Simulation summary

orthorhombic LuMnGe2 (Pbam) by DFT-r2SCAN (remark: the magnetic order is undecided) => net magnetization 0.84 μB per atom
tetragonal V8Co (I4/mmm) by DFT-r2SCAN => saturation magnetization 0.050 T, spin polarization at E_F -14 %
hexagonal Cs2KAs (P63/mmc) by r2SCAN+rVV10 shifted to the HSE06 gap => RI (long-wavelength limit) 2.63, ε_inf 6.94, refractive index at 589 nm 1.58, birefringence in the long-wavelength limit 0.057, birefringence value (Δn) at λ = 589 nm 1.072, energy at which direct absorption first reaches 1 per micrometre 1.08 eV
cubic ordered Mg0.75Hg0.25Te (P-43m) by r2SCAN+rVV10 => heat capacity per unit mass at constant volume and 298 K 0.241 kJ/(kg K)
tetragonal YPd8Cu4 (I4/mmm) by DFT-r2SCAN => B_0 162 GPa
4H-SnS2, under biaxial strain of +1% in the (0001) plane by r2SCAN+D3(BJ) => mean atomic volume 23.2 Å^3/atom
cubic BeFe2Si (Fm-3m), using the CoFe2Si cell parameters by DFT-PBEsol => net magnetization 0.30 μB per atom
CuGaI4 (I-4) by r2SCAN+rVV10 and r2SCAN => electron polaron coupling constant α 1.09, stabilisation energy of the electron polaron 20 meV, polaronic electron mass 0.93 m_e, Fröhlich coupling constant α for holes 1.46, polaron binding energy E_p (holes) 27 meV, hole polaron effective mass 1.8 m_e